Calculated properties

| crystal | symmetry | theory | remark | magnetic moment [μB per formula unit] |
|---|---|---|---|---|
| N2H2S3Cl4 | C2 | r2SCAN+D4 | - | 0.00 |
| rhombohedral Mn$_{4}$SnSe$_{8}$ | R$\bar{3}$m | r2SCAN | - | 14.05 |
| orthorhombic PbCu$_{2}$O$_{3}$ | Pmmn | HSE06 | - | 0.00 |
| hexagonal NaNb$_{3}$Se$_{6}$ | P6$_{3}$22 | r2SCAN+rVV10 | - | 0.00 |
| monoclinic NaZnHTe | P2$_{1}$/m | r2SCAN+rVV10 | - | 0.00 |
| tetragonal LiAgMgI$_{4}$ | I$\bar{4}$ | r2SCAN | - | 0.00 |
| Pt7Cu2AgAlO2 | R3m | r2SCAN+rVV10 | the magnetic order is undecided | 0.18 |
| C14 Laves phase NbCo$_{2}$ | - | BEEF-vdW | - | 1.50 |
| Pt4Ni | C2/m | PBEsol | other calculations of this phase find no net moment | 1.40 |
| cubic BaAu$_{4}$Sn$_{12}$ | Im$\bar{3}$ | r2SCAN | - | 0.00 |
| triclinic Ni$_{3}$(SeO$_{3}$)$_{3}$·H$_{2}$O | P$\bar{1}$ | r2SCAN+U | - | 0.00 |
| GdSH | P63/mmc | MVS | other calculations of this phase find no net moment | 7.00 |
| NaRuO3 | P21/m | r2SCAN | another spin order may be lower | 1.0 |
| orthorhombic BaCrNiO$_{4}$ | Pmmn | PBE+U | another spin order may be lower | 4.00 |
| monoclinic Cs$_{2}$AlAsS | C2/m | HSE06+D3 | - | 0.00 |
| hexagonal Ti$_{2}$Fe$_{3}$Si | P6$_{3}$/mmc | r2SCAN | - | 4.04 |